formula, symmetry, functional, result
trigonal Si3Ge5, P3m1, GGA-PBEsol, unit cell volume 174.2 Å³; number of formula units Z 1
orthorhombic Al4CuNi3, Pmmm, GGA-PBEsol, unit cell volume 96.29 Å³; number of atoms in the cell 8
orthorhombic SnAl2O5, Cmcm, rigid-ion Morse (force field), unit cell volume (Z = 4) 345.4 Å³
orthorhombic Pt8NbTa, Cmmm, GGA-PBEsol, cell volume V 307.9 Å³; number of atoms in the cell 20
orthorhombic FeCo, Imma, GGA-PBEsol, unit cell volume 87.54 Å³; number of atoms in the cell 8
orthorhombic Ge7Sn, Pmn21, r²SCAN, conventional cell volume 389.2 Å³; number of formula units Z 2
tetragonal AuCuGe, I-4m2, r²SCAN, conventional cell volume 524.4 Å³; number of atoms in the cell 30
hexagonal NbTa2N3, P-62c, r²SCAN, cell volume 136.9 Å³; number of formula units Z 2
tetragonal BiLiCl4, I41/a, r2SCAN+rVV10, volume of the unit cell (Z = 4) 560.4 Å³
monoclinic WPbO4I, C2/m, r2SCAN+rVV10, unit cell volume (28 atoms) 588.8 Å³; volume per atom 21.03 Å³
monoclinic Mo5Nb, C2/m, PET-OMAD-S (machine-learned potential), unit cell volume (Z = 2) 187.8 Å³; volume per atom 15.65 Å³
AgPO3, R-3, PET-OMat-S (machine-learned potential), "cell volume V (hexagonal axes, Z = 6) 328.7 Å³"
Sc2Al3GaN6, P4mm, GGA-PBE, unit cell volume (12 atoms) 118.2 Å³; volume per atom 9.852 Å³
cubic InLu4LiS8, F-43m, GGA-PBEsol, unit cell volume (56 atoms) 1291 Å³
tetragonal Pt2YCa, P4/mmm, HSE, unit-cell volume (4 atoms) 85.76 Å³; volume per atom 21.44 Å³
monoclinic bismuth chloride (BiCl3), P21/c, r2SCAN+D4, unit cell volume 476.8 Å³; number of formula units Z 4